Simulation summary

compound, space group, method, result
Th7Ni3, "P6_3mc, No. 186", DFT (r2SCAN), formation energy relative to the convex hull 0.0 meV/atom; cohesive energy Ec 5.81 eV/atom; density of states at the Fermi energy 1.08 per eV per atom; γ_band 25.4 mJ/(mol K²); density ρ 11.54 g/cm^3; formation energy per atom including spin-orbit coupling -0.272 eV/atom
KNa6Au4, "P-6m2, No. 187", DFT (r2SCAN), formation energy relative to the convex hull 35 meV/atom; cohesive energy Ec 2.17 eV/atom; density of states at the Fermi energy 0.39 per eV per atom; γ_band 10.0 mJ/(mol K²); density ρ 5.51 g/cm^3; formation energy per atom including spin-orbit coupling -0.245 eV/atom
Mg2ZnIn, "Pmmm, No. 47", DFT (r2SCAN), formation energy relative to the convex hull 75 meV/atom; cohesive energy Ec 1.89 eV/atom; density of states at the Fermi energy 0.34 per eV per atom; γ_band 3.24 mJ/(mol K²); density ρ 4.72 g/cm^3
YbPtP, "P-6m2, No. 187", DFT (r2SCAN), formation energy relative to the convex hull 12 meV/atom; cohesive energy Ec 5.06 eV/atom; density of states at the Fermi energy 1.34 per eV per atom; γ_band 9.45 mJ/(mol K²); density ρ 11.56 g/cm^3; formation energy per atom including spin-orbit coupling -1.368 eV/atom
Ca2Cu4AgGa3, "P-4m2, No. 115", DFT (r2SCAN), formation energy relative to the convex hull 58 meV/atom; cohesive energy Ec 3.37 eV/atom; density of states at the Fermi energy 0.43 per eV per atom; γ_band 10.2 mJ/(mol K²); density ρ 6.06 g/cm^3
CrPdPt2, "P4/mmm, No. 123", DFT (r2SCAN), formation energy relative to the convex hull 0.0 meV/atom; cohesive energy Ec 5.07 eV/atom; density of states at the Fermi energy 0.59 per eV per atom; γ_band 5.52 mJ/(mol K²); density ρ 15.59 g/cm^3; formation energy per atom including spin-orbit coupling -0.324 eV/atom
La3RuZn, "P-1, No. 2", DFT (r2SCAN), formation energy relative to the convex hull 47 meV/atom; cohesive energy Ec 4.19 eV/atom; density of states at the Fermi energy 0.74 per eV per atom; γ_band 8.70 mJ/(mol K²); density ρ 6.83 g/cm^3
CeAmV2O8, "I-4m2, No. 119", r2SCAN+U, formation energy relative to the convex hull 0.0 meV/atom; density of states at the Fermi energy 0.62 per eV per atom; γ_band 17.4 mJ/(mol K²); density ρ 5.84 g/cm^3; Fermi-level DOS including spin-orbit effects 0.53 per eV per atom
Ba4Ir2O9, "P-3m1, No. 164", DFT (r2SCAN), formation energy relative to the convex hull 24 meV/atom; cohesive energy Ec 5.27 eV/atom; density of states at the Fermi energy 0.17 per eV per atom; γ_band 6.0 mJ/(mol K²); density ρ 7.50 g/cm^3; formation energy per atom including spin-orbit coupling -2.092 eV/atom
Zr6Zn5Al, "Immm, No. 71", DFT (r2SCAN), formation energy relative to the convex hull 34 meV/atom; cohesive energy Ec 4.09 eV/atom; density of states at the Fermi energy 0.54 per eV per atom; γ_band 15.1 mJ/(mol K²); density ρ 6.73 g/cm^3
ZrAuZn2, F-43m, DFT (r2SCAN), formation energy relative to the convex hull 53 meV/atom; cohesive energy Ec 3.39 eV/atom; density of states at the Fermi energy 0.32 per eV per atom; γ_band 3.04 mJ/(mol K²); density ρ 10.28 g/cm^3; formation energy per atom including spin-orbit coupling -0.392 eV/atom
Ag3ThBr8, "R-3m, No. 166", r2SCAN+rVV10, formation energy relative to the convex hull 47 meV/atom; cohesive energy Ec 3.32 eV/atom; density of states at the Fermi energy 0.64 per eV per atom; γ_band 18.2 mJ/(mol K²); density ρ 5.58 g/cm^3; formation energy per atom including spin-orbit coupling -1.006 eV/atom
Ba3SrRh2O9, "P-3m1, No. 164", DFT (r2SCAN), formation energy relative to the convex hull 2 meV/atom; cohesive energy Ec 5.03 eV/atom; density of states at the Fermi energy 0.22 per eV per atom; γ_band 8.0 mJ/(mol K²); density ρ 6.44 g/cm^3
HfIr3Zn2, "Cmmm, No. 65", DFT (r2SCAN), formation energy relative to the convex hull 23 meV/atom; cohesive energy Ec 5.74 eV/atom; density of states at the Fermi energy 0.19 per eV per atom; γ_band 2.64 mJ/(mol K²); density ρ 16.62 g/cm^3; formation energy per atom including spin-orbit coupling -0.609 eV/atom
MgHf2Nb, "P4/mmm, No. 123", DFT (r2SCAN), formation energy relative to the convex hull 97 meV/atom; cohesive energy Ec 5.12 eV/atom; density of states at the Fermi energy 1.08 per eV per atom; γ_band 10.20 mJ/(mol K²); density ρ 9.34 g/cm^3; formation energy per atom including spin-orbit coupling 0.089 eV/atom
beta-Y5Mg24, -, DFT (r2SCAN), formation energy relative to the convex hull 10 meV/atom; cohesive energy Ec 2.19 eV/atom; density of states at the Fermi energy 0.62 per eV per atom; γ_band 42.3 mJ/(mol K²); density ρ 2.39 g/cm^3
MgCu2In, "Fm-3m, No. 225", DFT (r2SCAN), formation energy relative to the convex hull 32 meV/atom; cohesive energy Ec 3.07 eV/atom; density of states at the Fermi energy 0.20 per eV per atom; γ_band 1.88 mJ/(mol K²); density ρ 7.09 g/cm^3
W2CrB2, P4/mbm, DFT (r2SCAN), formation energy relative to the convex hull 0.0 meV/atom; cohesive energy Ec 6.73 eV/atom; density of states at the Fermi energy 0.47 per eV per atom; γ_band 5.60 mJ/(mol K²); density ρ 13.9 g/cm^3; formation energy per atom including spin-orbit coupling -0.354 eV/atom
Mo2Fe5SiB2, "P4/mbm, No. 127", DFT (r2SCAN), formation energy relative to the convex hull 158 meV/atom; cohesive energy Ec 5.32 eV/atom; density of states at the Fermi energy 0.60 per eV per atom; γ_band 14.2 mJ/(mol K²); density ρ 8.35 g/cm^3
Ni2Pt, Cmcm, DFT (r2SCAN), formation energy relative to the convex hull 7 meV/atom; cohesive energy Ec 5.09 eV/atom; density of states at the Fermi energy 1.10 per eV per atom; γ_band 7.77 mJ/(mol K²); density ρ 14.07 g/cm^3; formation energy per atom including spin-orbit coupling -0.092 eV/atom
ScMgIrCu, "F-43m, No. 216", DFT (r2SCAN), formation energy relative to the convex hull 94 meV/atom; cohesive energy Ec 4.71 eV/atom; density of states at the Fermi energy 0.52 per eV per atom; γ_band 4.88 mJ/(mol K²); density ρ 8.52 g/cm^3; formation energy per atom including spin-orbit coupling -0.509 eV/atom
AgNi2S3, P-3m1, DFT (r2SCAN), formation energy relative to the convex hull 31 meV/atom; cohesive energy Ec 3.87 eV/atom; density of states at the Fermi energy 0.05 per eV per atom; γ_band 0.66 mJ/(mol K²); density ρ 5.47 g/cm^3
Fe2Pd3Pt2, "Cmmm, No. 65", DFT (r2SCAN), formation energy relative to the convex hull 55 meV/atom; cohesive energy Ec 4.89 eV/atom; density of states at the Fermi energy 0.63 per eV per atom; γ_band 10.50 mJ/(mol K²); density ρ 13.37 g/cm^3; formation energy per atom including spin-orbit coupling -0.164 eV/atom
Y4Se3S, "Pm-3m, No. 221", DFT (r2SCAN), formation energy relative to the convex hull 31 meV/atom; cohesive energy Ec 5.43 eV/atom; density of states at the Fermi energy 0.49 per eV per atom; γ_band 9.20 mJ/(mol K²); density ρ 5.58 g/cm^3